Computed values

Compound; Symmetry; System; Functional; Cubic forces at classical thermal displacements percent of harmonic; Four phonon percent of heat carrying phonons scattering; Tunnelling percent of conductivity
rhombohedral AuScS2; R-3m; evaluated at temperature T = 300 K; r2SCAN; 21; 13; 1
orthorhombic distrontium cerate; Pbam; evaluated at temperature T = 600 K; r2SCAN; 22; 11; 13
SrCaTi2N4; P4mm; at 300 K; r2SCAN; 13; 18; 7
monoclinic Pt3Si; -; evaluated at temperature T = 600 K; r2SCAN; 28; 12; 18
cubic Co3MnTe4; P-43m; evaluated at temperature T = 300 K; r2SCAN; 22; 15; 1
rhombohedral Mn2CrVSe6; R3; evaluated at temperature T = 600 K; r2SCAN; 28; 9; 10
orthorhombic MnFe(PO4)2; Pmn21; evaluated at temperature T = 300 K; r2SCAN+U; 13; 10; 9
ZnBe2S3; Fdd2; at 600 K; r2SCAN; 23; 10; 5